| Crystal | Space group | Theory | Remark | Magnetic moment [μB/formula unit] |
|---|---|---|---|---|
| CaEu$_2$H$_6$ | P$\bar{6}$, No. 174 | r²SCAN+rVV10 | - | 14.00 |
| OsAlP | Aea2 | r²SCAN+rVV10 | - | 0.00 |
| Zn$_2$GeS$_4$ | Pmn2$_1$, No. 31 | r2SCAN | - | 0.00 |
| RaB$_2$O$_4$ | Pnnm, No. 58 | r²SCAN+rVV10 | - | 0.00 |
| ScIrSb | F$\bar{4}$3m, No. 216 | r²SCAN+rVV10 | - | 0.00 |
| Mn$_2$VCo$_4$Ga | Amm2, No. 38 | PBEsol | doubtful: it relaxed to a cell whose proportions differ from the given one's by over 8%; another spin order may be lower | 9.92 |
| TbTl$_3$ | Pm$\bar{3}$m, No. 221 | HSE06 | not the ground state | 6.01 |
| CoGaNbO6 (cobalt gallium niobium oxide) | #149 | r²SCAN+U | - | 0.00 |
| YPuCl$_6$ | C2, No. 5 | r²SCAN+rVV10 | - | 5.00 |
| PtPdNi$_2$ | Cmmm, No. 65 | PBEsol+SOC | - | 2.02 |
| IrFe$_8$ | I4/mmm, No. 139 | HSE06 | doubtful: it relaxed to a cell whose proportions differ from the given one's by over 8% | 24.98 |
| Sc2Os3Al | P63/mmc | r2SCAN | - | 0.00 |
| Rh$_3$CoGa$_2$ | P$\bar{3}$m1, No. 164 | PBEsol | another spin order may be lower | 2.72 |
| Mo$_2$MnRu$_3$Al$_2$ | Pn$\bar{3}$m, No. 224 | r2SCAN | - | 0.00 |
| Ti$_4$Nb$_2$GaAlH$_2$ | I4/mmm, No. 139 | PBEsol | - | 0.00 |
| V$_4$TlMn$_3$O$_{12}$ | Im$\bar{3}$, No. 204 | PBE+U | another spin order may be lower | 18.0 |
| LuRhO3 | Pnma | HSE06 | - | 0.00 |
| Ca$_2$FeO$_3$Br | P4/nmm, No. 129 | r²SCAN+rVV10 | - | 0.00 |
| Pr$_3$GaTe$_2$ | Fddd, No. 70 | r²SCAN+rVV10 | 4f moments left out | 0.00 |
| LaBi$_2$Cu$_3$O$_3$S$_3$ | Pmmn, No. 59 | r2SCAN | - | 0.00 |
| KNbCl$_6$ | P$\bar{4}$n2, No. 118 | r²SCAN+rVV10 | - | 0.00 |
| ThPS | P4/nmm, No. 129 | r2SCAN | - | 0.00 |
| LiFeSi$_2$O$_6$ | Cc, No. 9 | r²SCAN+U | - | 0.00 |
| TiNiAl | Imma, No. 74 | r2SCAN | - | 1.05 |
| Ca$_{23}$Ge$_4$TeO$_{32}$ | Amm2, No. 38 | r2SCAN | - | 0.00 |
| UIr$_2$Si$_2$ | P4/nmm, No. 129 | HSE06 | not the ground state | 2.30 |
| SrFe$_2$Al$_9$ | P6/mmm, No. 191 | PBE | - | 0.00 |
| Ba$_9$As$_2$Se$_6$ | Pnnm, No. 58 | r2SCAN | - | 0.00 |
| HfCo3B2 | P6/mmm | PBE | - | 0.00 |
| KZnAs | P6$_3$/mmc, No. 194 | r2SCAN | - | 0.00 |
| Sb$_2$IrCoO$_6$ | P4mm, No. 99 | rev-vdW-DF2 | another spin order may be lower | 2.69 |
| CoPtCu | P3m1 | optB88-vdW | not the ground state | 0.00 |